{"formula": "Ca3PI3", "sg": "I4132, cubic", "case": "T = 600 K", "xc": "r2SCAN+rVV10", "upper cut-off frequency enclosing 50% of the integrated spectral thermal conductivity κ(ω) for 100 nm grains [cm^-1]": 28, "upper cut-off frequency enclosing 90% of the integrated spectral thermal conductivity κ(ω) for 100 nm grains [cm^-1]": 75}
{"formula": "double perovskite Sr2CuTeO6", "case": "T = 300 K", "xc": "r2SCAN meta-GGA", "upper cut-off frequency enclosing 50% of the integrated spectral thermal conductivity κ(ω) for 100 nm grains [cm^-1]": 77, "upper cut-off frequency enclosing 90% of the integrated spectral thermal conductivity κ(ω) for 100 nm grains [cm^-1]": 228}